HSE06 gives electrons in Ba2NdBiO6 (C2/m) a Seebeck coefficient at 600 K (doping 1e+18 per cm³) of -502 μV/K, a Seebeck coefficient at 600 K (doping 1e+19 per cm³) of -309 μV/K, a Seebeck coefficient at 600 K (doping 1e+20 per cm³) of -158 μV/K and a Seebeck coefficient at 600 K (doping 1e+21 per cm³) of -65 μV/K.

r²SCAN with spin–orbit coupling predicts that electron transport in Ba2TiSe4 (P2_1/m) has a Seebeck coefficient at 600 K (doping 1e+18 per cm³) of -688 μV/K, a Seebeck coefficient at 600 K (doping 1e+19 per cm³) of -490 μV/K, a Seebeck coefficient at 600 K (doping 1e+20 per cm³) of -292 μV/K and a Seebeck coefficient at 600 K (doping 1e+21 per cm³) of -110 μV/K.

HSE06 with spin–orbit coupling predicts that electron transport in BaSi6N8 (Imm2) has a Seebeck coefficient at 600 K (doping 1e+18 per cm³) of -656 μV/K, a Seebeck coefficient at 600 K (doping 1e+19 per cm³) of -458 μV/K, a Seebeck coefficient at 600 K (doping 1e+20 per cm³) of -263 μV/K and a Seebeck coefficient at 600 K (doping 1e+21 per cm³) of -90 μV/K.

HSE06 with spin–orbit coupling predicts that valence-band holes in BaPtTeO6 (P312) (remark: The holes are so heavy that they may hop rather than move in bands, which the calculation assumes) has a Seebeck coefficient at 600 K (doping 1e+18 per cm³) of 789 μV/K, a Seebeck coefficient at 600 K (doping 1e+19 per cm³) of 591 μV/K, a Seebeck coefficient at 600 K (doping 1e+20 per cm³) of 393 μV/K and a Seebeck coefficient at 600 K (doping 1e+21 per cm³) of 203 μV/K.

r²SCAN with spin–orbit coupling gives holes in Cs2YbCl4 (I4/mmm) (remark: The undoped crystal's own electrons and holes change the coefficient by 10 μV/K or more up to 10¹⁹ per cm³ at 300 K, up to 10²¹ at 600 K and up to 10²¹ at 900 K, and the second set's often at heavier doping and lower temperature too. Those values, of which some even have their sign reversed, hang on the gap, and on giving electrons and holes the same relaxation time. r2SCAN usually makes a gap too narrow; The holes are so heavy that they may hop rather than move in bands, which the calculation assumes) a Seebeck coefficient at 600 K (doping 1e+18 per cm³) of -235 μV/K, a Seebeck coefficient at 600 K (doping 1e+19 per cm³) of -250 μV/K, a Seebeck coefficient at 600 K (doping 1e+20 per cm³) of -272 μV/K and a Seebeck coefficient at 600 K (doping 1e+21 per cm³) of 211 μV/K.

HSE06 with spin–orbit coupling gives electrons in In3AlSb4 (P-43m) a Seebeck coefficient at 600 K (doping 1e+18 per cm³) of -210 μV/K, a Seebeck coefficient at 600 K (doping 1e+19 per cm³) of -109 μV/K and a Seebeck coefficient at 600 K (doping 1e+20 per cm³) of -111 μV/K.

HSE06 predicts that valence-band holes in CsSmS2 (R-3m) has a Seebeck coefficient at 600 K (doping 1e+18 per cm³) of 694 μV/K, a Seebeck coefficient at 600 K (doping 1e+19 per cm³) of 496 μV/K, a Seebeck coefficient at 600 K (doping 1e+20 per cm³) of 303 μV/K and a Seebeck coefficient at 600 K (doping 1e+21 per cm³) of 147 μV/K.

HSE06 with spin–orbit coupling gives electron transport in BaSiTe3 (P-1) a Seebeck coefficient at 600 K (doping 1e+18 per cm³) of -674 μV/K, a Seebeck coefficient at 600 K (doping 1e+19 per cm³) of -476 μV/K, a Seebeck coefficient at 600 K (doping 1e+20 per cm³) of -279 μV/K and a Seebeck coefficient at 600 K (doping 1e+21 per cm³) of -91 μV/K.

HSE06 with spin–orbit coupling predicts that valence-band holes in Ba2CaSnTe4 (P2/m) has a Seebeck coefficient at 600 K (doping 1e+18 per cm³) of 682 μV/K, a Seebeck coefficient at 600 K (doping 1e+19 per cm³) of 485 μV/K, a Seebeck coefficient at 600 K (doping 1e+20 per cm³) of 296 μV/K and a Seebeck coefficient at 600 K (doping 1e+21 per cm³) of 121 μV/K.

HSE06 with spin–orbit coupling predicts that holes in AlF3 (Im-3) (remark: The holes are so heavy that they may hop rather than move in bands, which the calculation assumes) has a Seebeck coefficient at 600 K (doping 1e+18 per cm³) of 878 μV/K, a Seebeck coefficient at 600 K (doping 1e+19 per cm³) of 679 μV/K, a Seebeck coefficient at 600 K (doping 1e+20 per cm³) of 481 μV/K and a Seebeck coefficient at 600 K (doping 1e+21 per cm³) of 282 μV/K.

HSE06 with spin–orbit coupling gives electron transport in Al2SiSe (I-42d) a Seebeck coefficient at 600 K (doping 1e+18 per cm³) of -547 μV/K, a Seebeck coefficient at 600 K (doping 1e+19 per cm³) of -351 μV/K, a Seebeck coefficient at 600 K (doping 1e+20 per cm³) of -175 μV/K and a Seebeck coefficient at 600 K (doping 1e+21 per cm³) of -57 μV/K.

r²SCAN with spin–orbit coupling gives electron transport in Ag2MgGeS4 (I-4) a Seebeck coefficient at 600 K (doping 1e+18 per cm³) of -398 μV/K, a Seebeck coefficient at 600 K (doping 1e+19 per cm³) of -209 μV/K and a Seebeck coefficient at 600 K (doping 1e+20 per cm³) of -75 μV/K.